First-principles data

PbVO2H (P4/mmm, no. 123), on the lattice of BaVO2H | PBEsol+DMFT | electronic specific-heat coefficient γ 31.770 mJ/(mol K²)
Co3Ag2Cu2 (Cm, no. 8), at 10 GPa | PBEsol+DMFT | electronic specific-heat coefficient γ 93.03 mJ/(mol K²)
TiNi2As2 (P-3m1) | PBEsol+DMFT | electronic specific-heat coefficient γ 11.235 mJ/(mol K²)
V2TiReS8 (Pmm2), Pmm2 order with 0% unlike pairs | PBEsol+DMFT | electronic specific-heat coefficient γ 28.10 mJ/(mol K²)
NbNi3Te4 (P-43m) | PBEsol+DMFT | electronic specific-heat coefficient γ 37.976 mJ/(mol K²)
TiTa2SiC4 (P3m1, no. 156) | PBEsol+DMFT | electronic specific-heat coefficient γ 3.968 mJ/(mol K²)
Ti10CdIn (C2/m, no. 12), -3% uniaxial strain along [100] | PBEsol+DMFT | electronic specific-heat coefficient γ 57.61 mJ/(mol K²)
Mn7Ru (I4/mmm) | PBEsol+DMFT | electronic specific-heat coefficient γ 61.632 mJ/(mol K²)
chromium aluminum carbide MAX phase (Cr2AlC) | PBEsol+DMFT | electronic specific-heat coefficient γ 9.156 mJ/(mol K²); vs measured: Sommerfeld coefficient = 17.148 mJ/(mol K²) (Cr2AlC type, specific heat)
tetragonal CrB (I41/amd) | PBEsol+DMFT | electronic specific-heat coefficient γ 2.922 mJ/(mol K²)
HfPt2Ni (I4/mmm, no. 139) | PBEsol+DMFT | electronic specific-heat coefficient γ 6.020 mJ/(mol K²)
GdCoPb5 (P4/mmm), +2% biaxial strain in the (001) plane | PBEsol+DMFT | electronic specific-heat coefficient γ 18.613 mJ/(mol K²)
PtCo3Ni (R3m, no. 160) | PBEsol+DMFT | electronic specific-heat coefficient γ 68.80 mJ/(mol K²)
L12 Fe3Ga (Pm-3m, no. 221), +0.75% uniaxial strain along [111] | PBEsol+DMFT | electronic specific-heat coefficient γ 107.96 mJ/(mol K²)
δ′-dititanium nitride (Ti2N) (I4_1/amd, no. 141), +2.4% uniaxial strain along [001] | PBEsol+DMFT | electronic specific-heat coefficient γ 3.609 mJ/(mol K²)
VPtO4 (I41md) | PBEsol+DMFT (remark: not the ground state) | electronic specific-heat coefficient γ 50.034 mJ/(mol K²)
full-Heusler Rh2NiSn(110) slab, 4.3 Å film | PBEsol+DMFT | electronic specific-heat coefficient γ 31.776 mJ/(mol K²)
SrCaFe4Ge4 (Cmmm) | PBEsol+DMFT | electronic specific-heat coefficient γ 122.9 mJ/(mol K²)
Zr4MoN5 (R-3m) | PBEsol+DMFT | electronic specific-heat coefficient γ 12.17 mJ/(mol K²)
ScNbP (Pnma, no. 62) | PBEsol+DMFT | electronic specific-heat coefficient γ 3.495 mJ/(mol K²)
Ni2CrS4 (I-42m, no. 121) | PBEsol+DMFT | electronic specific-heat coefficient γ 18.361 mJ/(mol K²)
CrW2CN2 (I4/mmm, no. 139) | PBEsol+DMFT | electronic specific-heat coefficient γ 14.814 mJ/(mol K²)
Hf4PdAg (Cmmm, no. 65) | PBEsol+DMFT | electronic specific-heat coefficient γ 5.772 mJ/(mol K²)
vanadium disulfide (VS2) (P6_3mc, no. 186) | PBEsol+DMFT (remark: not the ground state) | electronic specific-heat coefficient γ 9.246 mJ/(mol K²)
Sc2TiO (Cmmm, no. 65), on the lattice of Sc2ZrO | PBEsol+DMFT | electronic specific-heat coefficient γ 10.708 mJ/(mol K²)
Mg3HfTi2Ag6 (Cmmm, no. 65), +1% uniaxial strain along [100] | PBEsol+DMFT | electronic specific-heat coefficient γ 40.36 mJ/(mol K²)
VB3 (C2/m) | PBEsol+DMFT | electronic specific-heat coefficient γ 2.212 mJ/(mol K²)
ZrTiPd (I4mm, no. 107) | PBEsol+DMFT | electronic specific-heat coefficient γ 8.901 mJ/(mol K²)
TaMoSi (P-62m) | PBEsol+DMFT | electronic specific-heat coefficient γ 2.442 mJ/(mol K²)
ErTiSi(001) slab (P4/nmm, no. 129), 7.5 Å film | PBEsol+DMFT | electronic specific-heat coefficient γ 10.488 mJ/(mol K²)
CoSiP2 (C2, no. 5) | PBEsol+DMFT | electronic specific-heat coefficient γ 5.212 mJ/(mol K²)
Sc6Ru5Ge(001) slab (Immm, no. 71), 6.7 Å film | PBEsol+DMFT | electronic specific-heat coefficient γ 29.26 mJ/(mol K²)